With PBEsol+DMFT, we obtain for NbPt2 (space group Immm) a linear specific heat coefficient γ of 4.056 mJ/(mol K²). Calculations on SiSeS (space group P21/c, no. 14) with r2SCAN+rVV10 yield a S_vib at 50 K of 12.0 J/(mol K), a S_vib at 100 K of 30.6 J/(mol K), a S_vib at 200 K of 61.8 J/(mol K), a S_vib at 298 K of 85.2 J/(mol K), a S_vib at 600 K of 132.9 J/(mol K) and a S_vib at 1000 K of 170.1 J/(mol K). Calculations on amorphous Si41B23Ca19Al17 oxide with r2SCAN+rVV10 (remark: a learned potential made the glass) yield a vibrational entropy (300 K) of 1.83 k_B per atom and an E_ZPE of 101 meV/atom. Calculations on ZnRh5Zr2B2 (space group P4/mbm, no. 127) with r2SCAN yield a hull distance of 1 meV/atom, a cohesive energy of the solid of 6.08 eV per atom, an electronic DOS g(EF) of 0.28 per eV per atom, an unrenormalized Sommerfeld coefficient γ0 of 6.7 mJ/(mol K²) and a D_calc of 9.72 g/cm3.